Computed values

SnMgCaO4 (Imma), absolute temperature 600 K by r²SCAN => lattice thermal conductivity 4.0 W m⁻¹ K⁻¹, lattice contribution to thermal conductivity in the isotopically pure limit 4.0 W m⁻¹ K⁻¹, lattice thermal conductivity at a grain size of 100 nm 3.3 W m⁻¹ K⁻¹, phonon thermal diffusivity 1.3 mm²/s, heat capacity at constant volume (C_v) 2.95 MJ/(m³ K), heat-capacity-weighted relative anharmonic linewidth (% of phonon frequency) 4.6